Simulation summary

| compound | space group | case | measured | method | long-wavelength refractive index (IPA) | Δn(ω→0) in the IPA |
|---|---|---|---|---|---|---|
| BiCa<sub>4</sub>Br<sub>5</sub> | C2/m, #12 | gap: HSE06, wavelength: 589, thickness: 500 | - | r²SCAN+rVV10 with independent particles and HSE06's gap, at long wavelengths | 2.07 | 0.081 |
| elpasolite AlLiK<sub>2</sub>F<sub>6</sub> | - | gap: HSE06, wavelength: 150, thickness: 500 | AlLiK2F6 (phase not stated): refractive index 1.391 (single crystal, at 589 nm, in the basal plane) | r²SCAN with independent particles and HSE06's gap, at long wavelengths | 1.42 | 0.000 |